Crystal  Space group  System  Method  Remark  Substitution energy E$_{sub}$ [eV]
cubic Cr$_3$Si  Pm$\bar{3}$n  Al incorporated on the Si sublattice, 1 in every 8 substituted  PBEsol  -  1.3
MgPd5P  P4/mmm  Cu substituting for Mg, 1 in 4  PET-OMat-S (machine-learned potential)  -  1.9
tetragonal GeSiO$_4$  I$\bar{4}$  Al incorporated on the Si sublattice, 1 in every 5 substituted  PBE  doubtful  2.5
cubic Si$_7$C  P$\bar{4}$3m  N incorporated on the Si sublattice (next to 1 C), 1 in every 28 substituted  PBEsol  -  -1.1